DFT results

Pt$_3$Se$_2$ (space group #155) by rev-vdW-DF2 => unit cell volume (hexagonal axes) 287.4 Å³, number of formula units Z 3
Ruddlesden-Popper PbBa$_2$O$_4$ by GGA-PBEsol => volume of the conventional unit cell 244.6 Å³, number of atoms in the cell 14
InY$_3$O$_6$ (space group #146) by HSE => volume of the unit cell (hexagonal axes, 30 atoms) 420.8 Å³
Na2Sb2(C2O4)F6 (space group C2/c) by r2SCAN+rVV10 => cell volume V 855.7 Å³, number of atoms in the cell 64
ordered CdS$_{0.125}$Te$_{0.875}$ (space group #47) by optB88-vdW => cell volume 446.9 Å³, number of atoms in the cell 16
Hf$_3$Si$_3$N$_8$ (space group #174) by LDA => unit-cell volume (14 atoms) 184.0 Å³, volume per atom 13.14 Å³
NbZr$_2$C$_2$N (space group #139) by r²SCAN => cell volume V (12 atoms) 146.4 Å³, volume per atom 12.20 Å³
Ag$_4$K$_2$Te$_2$Se (space group #12) by r2SCAN+rVV10 => unit cell volume (36 atoms) 967.0 Å³
Sn3Si5 (space group Cm) by PET-MAD-S 1.6 (machine-learned potential) => volume of the unit cell (16 atoms) 403.3 Å³
Ni7O8 (space group Fm-3m) by r²SCAN => conventional cell volume 562.8 Å³, number of atoms in the cell 60, volume per atom 9.380 Å³
Co$_4$Fe$_3$Ge$_2$ (space group #164) by r²SCAN => conventional cell volume 104.2 Å³, number of atoms in the cell 9
Be$_2$CsBr$_5$ (space group #5) by r2SCAN+rVV10 => unit-cell volume 458.4 Å³, number of atoms in the cell 16